Computed values

crystal, space group, functional, result
monoclinic HfZrTiNi2Pd2As4, No. 6, r2SCAN, number of 4p electrons per arsenic atom in filled states 3.8; centre of gravity of the occupied As 4p states with respect to the Fermi energy -4.30 eV
tetragonal strontium ruthenium gallium boride SrRu2Ga2B, No. 123, r2SCAN, number of 4d electrons per ruthenium atom in filled states 7.4; centre of gravity of the occupied Ru 4d states with respect to the Fermi energy -2.49 eV; number of 4s electrons per gallium atom in filled states 1.2; centre of gravity of the occupied Ga 4s states with respect to the Fermi energy -6.61 eV; number of 4p electrons per gallium atom in filled states 2.2; centre of gravity of the occupied Ga 4p states with respect to the Fermi energy -2.69 eV
C6H4Cl2CuN2, P21/c, r²SCAN+rVV10, number of 1s electrons per hydrogen atom in filled states 0.7; normalized first moment of the occupied H 1s projected density of states about the VBM -6.37 eV; number of 3p electrons per chlorine atom in filled states 5.6; normalized first moment of the occupied Cl 3p projected density of states about the VBM -2.33 eV
cubic rubidium platinum hydride Rb2PtH6, No. 225, r2SCAN, number of 4p electrons per rubidium atom in filled states 6.0; normalized first moment of the occupied Rb 4p projected density of states about the VBM -8.87 eV; number of 5d electrons per platinum atom in filled states 8.8; normalized first moment of the occupied Pt 5d projected density of states about the VBM -1.61 eV; number of 1s electrons per hydrogen atom in filled states 1.3; normalized first moment of the occupied H 1s projected density of states about the VBM -1.25 eV
tetragonal ytterbium hafnium hydride YbHf2H7, No. 107, r2SCAN, number of 1s electrons per hydrogen atom in filled states 1.1; centre of gravity of the occupied H 1s states with respect to the Fermi energy -6.40 eV
tetragonal Hf-Au compound HfAu2, No. 139, r2SCAN, number of 5d electrons per hafnium atom in filled states 3.2; centre of gravity of the occupied Hf 5d states with respect to the Fermi energy -3.55 eV; number of 5d electrons per gold atom in filled states 9.5; centre of gravity of the occupied Au 5d states with respect to the Fermi energy -5.84 eV
C10H18Cl2CoN6, P-1, r²SCAN+rVV10, number of 1s electrons per hydrogen atom in filled states 0.6; normalized first moment of the occupied H 1s projected density of states about the VBM -6.09 eV; number of 3p electrons per chlorine atom in filled states 5.6; normalized first moment of the occupied Cl 3p projected density of states about the VBM -2.51 eV
monoclinic barium bromide BaBr3, No. 11, r²SCAN+rVV10, number of 5p electrons per barium atom in filled states 6.0; centre of gravity of the occupied Ba 5p states with respect to the Fermi energy -12.41 eV; number of 4p electrons per bromine atom in filled states 5.5; centre of gravity of the occupied Br 4p states with respect to the Fermi energy -2.49 eV